Calculated properties

According to DFT-r2SCAN, cubic Os<sub>6</sub>Ba<sub>4</sub>O<sub>18</sub>Cl (#197) has a Ba 5p PDOS per atom integrated over occupied states of 5.9, a centroid of the occupied Ba 5p PDOS (E<sub>F</sub> = 0) of -12.07 eV, an Os 5d PDOS per atom integrated over occupied states of 5.4, a centroid of the occupied Os 5d PDOS (E<sub>F</sub> = 0) of -4.93 eV, an O 2p PDOS per atom integrated over occupied states of 4.9 and a centroid of the occupied O 2p PDOS (E<sub>F</sub> = 0) of -4.71 eV.